r2SCAN gives monoclinic PdAu3Sn4 (P2/c) a states at Fermi level with spin-orbit coupling of 0.40 per eV per atom. HSE06 predicts that hexagonal Sr3SbBO3 (P63/mmc) has a volume of 21.1 Å³/atom. r2SCAN gives orthorhombic PtSi2 (Pnnm) a resistivity at 300 K (a) of 35 μΩ cm, a resistivity at 300 K (b) of 17 μΩ cm and a resistivity at 300 K (c) of 46 μΩ cm. r2SCAN predicts that KPuGeO5 (C2/c) has a net magnetic moment of 0.38 μB/atom. r2SCAN predicts that hexagonal Zr6CuP2 (P-62m) has a nearest neighbours (Zr–Cu) of 2.62 Å and a nearest neighbours (Zr–P) of 2.77 Å. RPBE predicts that the (0001) surface of CoGe (P-62m) (slab: large) has an adsorption energy of H by RPBE of -0.70 eV, an adsorption energy of Cl by RPBE of -0.86 eV and an adsorption energy of H less that of Cl by RPBE of 0.15 eV. HSE06 gives hafnium-site gallium in ordered Hf0.5Zr0.5O2 (Pc) (chemically ordered alloy) (remark: some electrons of Ga_Hf(-3) may be the host's own; the host may rearrange around Ga_Hf(-3); shallow levels aren't counted) a lowest stable charge of -3 e. r2SCAN+rVV10 with HSE06 band edges predicts that KYS2(10-14)/LiF(100) has a valence offset (film less substrate) of 4.63 eV and a conduction offset (film less substrate) of -3.97 eV.